DFT results

Compound	Space group	System	Theory	Result
AlB2N3	No. 44	-	HSE06	computed direct band gap 4.824 eV
Sc2InAlN4	No. 6	-	HSE06	computed direct band gap 3.244 eV
BaAgSbSe3	No. 11	(110) face, 11.3 Å thick layer	rev-vdW-DF2	computed direct band gap 1.198 eV
In4SeS3	No. 8	-	HSE06+D3(BJ)	computed direct band gap 1.406 eV
CaHfN2	I41/amd	-	HSE06	computed direct band gap 1.084 eV; median of the energy distribution of optical transitions 5.987 eV
Sr2SnTe3	No. 164	cell parameters taken from Ca2SnTe3	MVS	computed direct band gap 1.856 eV
RbRhS2	No. 166	-	GW (G0W0@r²SCAN)	computed direct band gap 2.057 eV
Cs2K2Mg4SbAs3	I4mm	+0.75% biaxial strain in the (001) plane	DD-r²SCANH	computed direct band gap 2.180 eV
HgZn4S2Te3	No. 8	-	r²SCAN	computed direct band gap 1.014 eV
Ag2SiTe3	No. 14	-	HSE06	computed direct band gap 1.362 eV
Be4Te3Se	No. 38	+2% (010) biaxial strain	HSE06	computed direct band gap 2.456 eV; E_strain 5.844 meV per atom; average in-plane normal stress (+ tensile, − compressive) 2.086 GPa
Zn3InAlS6	No. 160	-	HSE06+D3(BJ)	computed direct band gap 0.857 eV; direction-averaged hole mass mh (harmonic mean) 0.452 mₑ